* Re10Ga11Si9 (space group #1): r2SCAN meta-GGA unit cell volume 410.1 Å³, number of atoms in the cell 30, volume per atom 13.67 Å³
* rock-salt SrTe: DFT (PBEsol) volume of the unit cell (Z = 4) 289.4 Å³
* Ni3ZnGa2 (space group #191): r2SCAN meta-GGA volume of the conventional unit cell (Z = 1) 83.16 Å³
* K3SmI6 (space group #14): r2SCAN+rVV10 unit cell volume 864.6 Å³, number of atoms in the cell 20, volume per atom 43.23 Å³